[DFT-HSE06] monoclinic HfO2 [P21/c], La on Hf's site next to Sn on Hf's site (remark: the host may rearrange around La_Hf(+2)): binding energy (positive if they attract) (La_Hf(+2) + Sn_Hf(0) → La_Hf–Sn_Hf(+2)) = 0.42 eV
[PBE0] α-quartz O2Si, nearest-neighbor Ga_Si–B_Si pair (remark: the host may rearrange around B_Si–Ga_Si(0)): binding energy (positive if they attract) (B_Si(0) + Ga_Si(0) → B_Si–Ga_Si(0)) = 1.33 eV
[PBE0] α-Al2O3 [R-3c], C on O's site next to C on O's site (remark: C_O–C_O(-4) may not be converged; a level of C_O–C_O may be missing): binding energy (positive if they attract) (C_O(-2) + C_O(-2) → C_O–C_O(-4)) = -0.28 eV
[DFT-HSE06] Si, nearest-neighbor Se_Si–Au_Si pair: binding energy (positive if they attract) (Fermi level at the valence band's top) = 0.91 eV, binding energy (positive if they attract) (Fermi level at mid-gap) = 1.67 eV, binding energy (positive if they attract) (Fermi level at the conduction band's bottom) = 1.72 eV, binding energy (positive if they attract) (between neutral defects) = 2.00 eV
[DFT-HSE06] GaInO4Zn [P2/m], nearest-neighbor F_i–Li_Zn pair, long-range-ordered alloy (remark: Li_Zn–F_i(+2) can rearrange into a lower defect; Li_Zn–F_i can rearrange into a lower defect; F_i can rearrange into a lower defect): binding energy (positive if they attract) (Fermi level at the valence band's top) = 0.32 eV
[DFT-HSE06] GaN, nearest-neighbor Si_Ga–Cd_Ga pair: binding energy (positive if they attract) (Fermi level at the valence band's top) = 0.25 eV, binding energy (positive if they attract) (Fermi level at mid-gap) = 0.62 eV, binding energy (positive if they attract) (Fermi level at the conduction band's bottom) = 0.62 eV, binding energy (positive if they attract) (between neutral defects) = 3.35 eV
[DFT-HSE06] monoclinic O2Zr, nearest-neighbor Ti_Zr–Sc_Zr pair (remark: the host may rearrange around Sc_Zr–Ti_Zr(+2); the host may rearrange around Sc_Zr(+1); the host may rearrange around Ti_Zr(+2)): binding energy (positive if they attract) (Fermi level at the host's own trapped hole's level) = 0.03 eV
[DFT-HSE06] Ge, nearest-neighbor Sn_Ge–Ga_Ge pair: binding energy (positive if they attract) (Ga_Ge(-1) + Sn_Ge(0) → Ga_Ge–Sn_Ge(-1)) = -0.08 eV
[DFT-HSE06] MgO [Fm-3m], Al on Mg's site next to Ti on Mg's site: binding energy (positive if they attract) (Fermi level at the valence band's top) = -0.82 eV, binding energy (positive if they attract) (Fermi level at mid-gap) = -0.39 eV, binding energy (positive if they attract) (Fermi level at the conduction band's bottom) = 0.15 eV, binding energy (positive if they attract) (between neutral defects) = 0.15 eV
[PBE0] wurtzite ZnO [P63mc], Cu on Zn's site next to Ga on Zn's site: binding energy (positive if they attract) (Cu_Zn(0) + Ga_Zn(+1) → Cu_Zn–Ga_Zn(+1)) = 0.08 eV
[DFT-HSE06] HfZrO4 [Pc], vacancy of O next to interstitial H, an ordered alloy: binding energy (positive if they attract) (Fermi level at the host's own trapped hole's level) = -0.13 eV, binding energy (positive if they attract) (Fermi level at the conduction band's bottom) = 0.57 eV
[DFT-HSE06] hexagonal La2O3 [P-3m1], Zr on La's site next to a vacancy of La: binding energy (positive if they attract) (Zr_La(+1) + v_La(-3) → Zr_La–v_La(-2)) = 0.69 eV
[PBE0] beta-N4Si3, nearest-neighbor Mg_Si–C_N pair (remark: C_N–Mg_Si can rearrange into a lower defect): binding energy (positive if they attract) (C_N(+1) + Mg_Si(0) → C_N–Mg_Si(+1)) = 1.15 eV, binding energy (positive if they attract) (C_N(+1) + Mg_Si(-1) → C_N–Mg_Si(0)) = 1.06 eV, binding energy (positive if they attract) (C_N(0) + Mg_Si(-1) → C_N–Mg_Si(-1)) = 0.59 eV, binding energy (positive if they attract) (C_N(0) + Mg_Si(-2) → C_N–Mg_Si(-2)) = -0.72 eV, binding energy (positive if they attract) (C_N(-1) + Mg_Si(-2) → C_N–Mg_Si(-3)) = -2.06 eV
[DFT-HSE06] 4H-SiC [P63mc], P on C's site next to a vacancy of Si (remark: P_C–v_Si(-1) can rearrange into a lower defect; P_C–v_Si can rearrange into a lower defect; v_Si can rearrange into a lower defect): binding energy (positive if they attract) (P_C(+1) + v_Si(-2) → P_C–v_Si(-1)) = 3.50 eV